Computed values

Task: estimate the r2SCAN with HSE06 band edges result for the point defect Hᵢ in Pr₅Si₂O₈(SeO₃)₃F in #2 (under the most favorable growth conditions for the defect).
Answer: E_form (E_F at midgap) 1.17 eV

Task: estimate the r2SCAN with HSE06 band edges result for the point defect S_O in NaNO in #14 (Wyckoff 4e, x = 0.03, y = 0.15, z = 0.86, equilibrated with the competing phases the compound would decompose into) (remark: further charges may be stable).
Answer: E_form (E_F at midgap) 6.58 eV

Task: estimate the r2SCAN with HSE06 band edges result for Cl on O's site in Pr4Ga2O9 in P21/c (site 4e at 0.42 0.0 0.11, in the growth that favours it most).
Answer: E_form (E_F at midgap) 0.25 eV

Q: What does r2SCAN with HSE06 band edges give for dysprosium incorporated on the copper sublattice in tricopper nitride in Pm-3m, #221 (chemical potential limit: equilibrium with host decomposition phases) (remark: further charges may be stable)?
A: The E_form (E_F at midgap) is 1.98 eV.

Task: estimate the r2SCAN+rVV10 with HSE06 band edges result for the point defect Te_Zn in Hg₂ZnTe₃ in #9 (under the most favorable growth conditions for the defect).
Answer: E_form (E_F at midgap) 1.61 eV

Task: estimate the r2SCAN with HSE06 band edges result for the point defect Hᵢ in CuInSeS in #9 (under the most favorable growth conditions for the defect).
Answer: E_form (E_F at midgap) 1.38 eV

Q: What does r2SCAN+rVV10 with HSE06 band edges give for the point defect Li_Mg in MgCd₃S₄ in #215 (under the most favorable growth conditions for the defect)?
A: The E_form (E_F at midgap) is 0.36 eV.

Q: What does r2SCAN with HSE06 band edges give for Al on Ga's site in Ga3AlP4 in I-42m (site 2a at 0 0 0, in the growth that favours it most)?
A: The E_form (E_F at midgap) is -0.01 eV.

Q: What does r2SCAN with HSE06 band edges give for the point defect Ca_Zn in Ca₂CuZn₂P₃ in #194 (under the most favorable growth conditions for the defect)?
A: The E_form (E_F at midgap) is 1.27 eV.

Task: estimate the r2SCAN+rVV10 with HSE06 band edges result for the point defect Hᵢ in AlPS₄ in #112 (under the most favorable growth conditions for the defect) (remark: further charges may be stable).
Answer: E_form (E_F at midgap) 1.93 eV

Task: estimate the r2SCAN+rVV10 with HSE06 band edges result for the point defect B_Ge in Y₄GeTe₄ in #12 (under the most favorable growth conditions for the defect) (remark: further charges may be stable).
Answer: E_form (E_F at midgap) 2.44 eV

Q: What does r2SCAN with HSE06 band edges give for the point defect Hᵢ in hexagonal-diamond Ge (under the most favorable growth conditions for the defect) (remark: further charges may be stable)?
A: The E_form (E_F at midgap) is 2.14 eV.

Q: What does r2SCAN+rVV10 with HSE06 band edges give for the point defect Cd_Zn in CdZnTe₂ in #8 (Wyckoff position 2a at (0.49, 0, 0.49), chemical potentials most favourable to the defect)?
A: The E_form (E_F at midgap) is 0.03 eV.

Q: What does r2SCAN+rVV10 with HSE06 band edges give for the point defect Se_Si in SnSiSe₃ in #14 (under the most favorable growth conditions for the defect) (remark: further charges may be stable)?
A: The E_form (E_F at midgap) is 2.18 eV.

Task: estimate the r2SCAN+rVV10 with HSE06 band edges result for the point defect Ca_Ac in CaAcAgTe₃ in #11 (under the most favorable growth conditions for the defect).
Answer: E_form (E_F at midgap) 0.36 eV

Q: What does r2SCAN with HSE06 band edges give for the point defect Zr_Sc in YSc₃O₆ in #206 (under the most favorable growth conditions for the defect) (remark: further charges may be stable)?
A: The E_form (E_F at midgap) is -1.53 eV.

Q: What does r2SCAN with HSE06 band edges give for the point defect Cl_S in AcSF in #129 (under the most favorable growth conditions for the defect) (remark: Its formation energy is below zero at every Fermi level, so either the crystal takes up this defect in bulk, or a competing phase that would limit it isn't listed)?
A: The E_form (E_F at midgap) is -1.77 eV.

Task: estimate the r2SCAN+rVV10 with HSE06 band edges result for Te on Se's site in ZnIn2Te3Se in P1 (in the growth that favours it most).
Answer: E_form (E_F at midgap) -0.02 eV

Q: What does r2SCAN+rVV10 with HSE06 band edges give for the point defect La_Hg in BaHgSe₂ in #26 (2b site (0.5, 0.14, 0.51), under growth conditions most favorable to the defect) (remark: further charges may be stable)?
A: The E_form (E_F at midgap) is 0.93 eV.

Task: estimate the r2SCAN+rVV10 with HSE06 band edges result for the point defect Hᵢ in Li₂Ba₂SbAs in #187 (under the most favorable growth conditions for the defect).
Answer: E_form (E_F at midgap) 0.78 eV

Q: What does r2SCAN+rVV10 with HSE06 band edges give for the point defect V_Be in SiS2-type BeCl₂ (under the most favorable growth conditions for the defect)?
A: The E_form (E_F at midgap) is 1.23 eV.

Task: estimate the r2SCAN with HSE06 band edges result for the point defect Sb_Sn in Ag₂ZnSnS₄ in #121 (under the most favorable growth conditions for the defect).
Answer: E_form (E_F at midgap) 0.77 eV

Task: estimate the r2SCAN with HSE06 band edges result for the point defect Cu_Li in beta-Li₃PO₄ in #31 (Wyckoff position 2a at (0, 0.16, 0), chemical potentials most favourable to the defect) (remark: further charges may be stable).
Answer: E_form (E_F at midgap) 0.45 eV

Task: estimate the r2SCAN+rVV10 with HSE06 band edges result for P on S's site in 2H-MoS2 in P63/mmc (in the growth that favours it most).
Answer: E_form (E_F at midgap) 0.65 eV